compound; symmetry; functional; remark; result
Pb2WTiO6; C2/m; LDA; -; "cell volume V (Z = 2) 241.9 Å³; volume per atom 12.09 Å³"
NbMo5W2; P-4m2; vdW-DF3-opt2; -; cell volume (8 atoms) 128.9 Å³
La2Ni2O5; P42/m; r²SCAN0; -; "unit cell volume (18 atoms) 233.6 Å³; volume per atom 12.98 Å³"
potassium aurate(III) (KAuO2); C2/m; SevenNet-0+D3(BJ) (machine-learned potential); -; "volume of the unit cell 136.9 Å³; number of formula units Z 2"
MgPtPdAl; F-43m; SCAN+rVV10; -; unit cell volume (Z = 4) 228.9 Å³
ScIn2N3; Immm; r2SCAN; -; "cell volume 147.6 Å³; number of formula units Z 2; volume per atom 12.30 Å³"
CsGaPu2Cl8; P2/m; r²SCAN+rVV10; -; "unit-cell volume (Z = 1) 346.8 Å³; volume per atom 28.90 Å³"
In3Cr2NiO6; C2/m; r²SCAN+rVV10; not the ground state; "cell volume 296.5 Å³; number of formula units Z 2"
YTl2BiS4; P2/m; PBEsol; -; "volume of the conventional unit cell (Z = 1) 205.4 Å³; volume per atom 25.68 Å³"
CuZnScO3; R3m; HSE06; -; unit cell volume (hexagonal axes, 18 atoms) 225.0 Å³
Ta2AsP; Pmc21; r²SCAN+SOC; -; "cell volume 135.8 Å³; number of formula units Z 2; volume per atom 16.97 Å³"
Ta4C3N; Pm-3m; PBEsol; -; "volume of the unit cell (8 atoms) 86.54 Å³; volume per atom 10.82 Å³"
CoHfF6; R-3; PBEsol; -; "unit cell volume (hexagonal axes) 381.6 Å³; number of atoms in the cell 24"
beryllium chromate (BeCrO4); I-4; r²SCAN+rVV10; -; "cell volume 163.1 Å³; number of atoms in the cell 12; volume per atom 13.59 Å³"
potassium sodalite (K4Al3Si3O12Cl); -; r2SCAN; -; unit-cell volume (46 atoms) 800.9 Å³
BiSbTe2S; P2/m; LDA; -; unit-cell volume (Z = 2) 290.1 Å³
Y3Ag2; Cmmm; r²SCAN+SOC; -; "cell volume V 267.2 Å³; number of formula units Z 2; volume per atom 26.72 Å³"
LaYS2; P4/mmm; PET-OMAD-S (machine-learned potential); -; "unit-cell volume 90.19 Å³; number of formula units Z 1"
La2W2O7; I41/a; r²SCAN+U; -; "conventional cell volume 603.2 Å³; number of formula units Z 4; volume per atom 13.71 Å³"
ditantalum pentoxide (Ta2O5); C2/m; PBEsol; doubtful: a label or description may not fit the structure that was computed; unit cell volume (14 atoms) 251.0 Å³
W2MoO9; P4/mmm; LDA; -; "unit-cell volume 161.5 Å³; number of atoms in the cell 12"
Mg3PtAu2; P4/mmm; PBEsol; -; "cell volume V 99.57 Å³; number of atoms in the cell 6; volume per atom 16.60 Å³"
CdIrO3; Cmcm; PBE; -; "volume of the unit cell 235.9 Å³; number of atoms in the cell 20; volume per atom 11.79 Å³"
BeHgZn2Se4; R3m; PBEsol; -; cell volume (hexagonal axes, Z = 3) 539.9 Å³